First-principles data

According to DFT (r2SCAN), Ni₃Al₄ with lead occupying 3 out of 32 aluminum sites (remark: it fails the test of stability) has a volume change on formation from the elements of -6.37 %, a heat of formation (ΔH_form) of -0.5244 eV/atom and an energy relative to competing phases of 0.1017 eV/atom.
At the DFT (r2SCAN) level, Ni5Ga3 shows a volume change on formation from the elements of -16.5 %, a heat of formation (ΔH_form) of -276.8 kJ/mol and an energy relative to competing phases of -3.12 kJ/mol.
According to DFT (r2SCAN), Ag2Ga with Sn on 2 of 9 Ga sites has a volume change on formation from the elements of -5.84 %, a heat of formation (ΔH_form) of 0.0108 eV/atom and an energy relative to competing phases of 0.022 eV/atom.
According to DFT (r2SCAN), CuSn has a volume change on formation from the elements of -4.72 %, a heat of formation (ΔH_form) of -10.00 kJ/mol and an energy relative to competing phases of -3.20 kJ/mol.
According to DFT (r2SCAN), Au3In has a volume change on formation from the elements of -6.77 %, a heat of formation (ΔH_form) of -54.4 kJ/mol and an energy relative to competing phases of 0.60 kJ/mol.
According to DFT (r2SCAN), Cu5Sn4 has a volume change on formation from the elements of -6.04 %, a heat of formation (ΔH_form) of -25.38 kJ/mol, an energy relative to competing phases of 14.4 kJ/mol, a Young's modulus of 112 GPa, an incompressibility of 95 GPa and an elastic shear modulus of 43 GPa.
According to DFT (r2SCAN), Ni₃Sn₂ alloyed with Pt at 6 of 12 Ni positions and Sb at 3 of 8 Sn positions (remark: it fails the test of stability) has a volume change on formation from the elements of -13.0 %, a heat of formation (ΔH_form) of -0.350 eV/atom and an energy relative to competing phases of 0.089 eV/atom.
At the DFT (r2SCAN) level, Au₅Sn with antimony occupying 2 out of 4 tin sites shows a volume change on formation from the elements of -5.16 %, a heat of formation (ΔH_form) of 0.0243 eV/atom and an energy relative to competing phases of 0.0638 eV/atom.